Simulation summary

- Zr$_{4}$FeCoP$_{2}$ (Pm, monoclinic): r2SCAN meta-GGA energy above hull 75 meV/atom, cohesive energy 5.75 eV/atom, states at Fermi level 0.54 per eV per atom, unenhanced Sommerfeld coefficient 10.24 mJ/(mol K²), density 6.66 g/cm³